Simulation summary

Au2Ag3 in R-3m | EAM (force field) | incompressibility: 122 GPa
Ba4Ir3O10 in Cmce, neutral missing iridium atom, Wyckoff 4a, (x, y, z) = (0, 0, 0), Ir-rich chemical potentials | DFT (r2SCAN) | formation energy before relaxation: 3.22 eV | total magnetic moment change ΔM: 5 Bohr magnetons